Computed values

| Crystal | Space group | Method | Result |
|---|---|---|---|
| BaPd3Ti4O12 | I23, cubic | r2SCAN meta-GGA | volume of the conventional unit cell 439.6 Å³; number of atoms in the cell 40 |
| B11 TiAu | P4/nmm | rMS-RPBEl | volume of the conventional unit cell (4 atoms) 67.05 Å³ |
| Ba2Mn2Al5In | I4/mmm, tetragonal | PET-OMat-S (machine-learned potential) | volume of the conventional unit cell 454.3 Å³; number of formula units Z 2 |
| NbMo | Cmm2, orthorhombic | LAK | volume of the conventional unit cell 210.0 Å³; number of atoms in the cell 12; volume per atom 17.50 Å³ |
| SrScS2 | R-3m, rhombohedral | PET-OMAD-S (machine-learned potential) | volume of the conventional unit cell (hexagonal axes, Z = 3) 250.3 Å³ |
| Hf5C2 | I41/a, tetragonal | r2SCAN meta-GGA | volume of the conventional unit cell (112 atoms) 1958 Å³ |
| B1 magnesium selenide | - | B3LYP | volume of the conventional unit cell 168.7 Å³; number of formula units Z 4; volume per atom 21.09 Å³ |
| LaAlO3 (lanthanum aluminum oxide) | Imma, orthorhombic | PBE+D3 | volume of the conventional unit cell 220.1 Å³; number of atoms in the cell 20 |
| Na4Y3UTe8 | R-3m, rhombohedral | r2SCAN+rVV10 | volume of the conventional unit cell (hexagonal axes) 1514 Å³; number of formula units Z 3 |
| Cd4Al2AsPN8 | Pm, monoclinic | PET-OMat-S (machine-learned potential) | volume of the conventional unit cell 206.1 Å³; number of formula units Z 1; volume per atom 12.88 Å³ |
| CoRhBi2 | P-3m1, trigonal | r2SCAN+rVV10 | volume of the conventional unit cell 82.08 Å³; number of formula units Z 1 |
| Ti2Pt3Ag | Pmm2, orthorhombic | r2SCAN meta-GGA | volume of the conventional unit cell (72 atoms) 1143 Å³ |